Simulation summary

Compound  Symmetry  Functional  Total magnetic moment per atom [μB per atom]
cubic Os₂FrO₆  Fd3̄m  DFT-r2SCAN  0.00